Formula, Symmetry, Theory, Unit-cell volume (Z = 4) [Å³]
cubic Pt₃Bi₂S₂, I2₁3, DFT-r2SCAN, 613.2